First-principles data

La2Mg4NiRu (Amm2) / r2SCAN / reflectance (λ = 450 nm) 57 % / reflectance (λ = 550 nm) 56 % / reflectance (λ = 633 nm) 57 % / reflectance (λ = 650 nm) 57 %
SbSBr (C2/m) / WC / calculated band-gap energy 1.4 eV; vs observed: SbSBr (Pnma): band gap = 2.2 eV (single crystal, photoconductivity spectrum)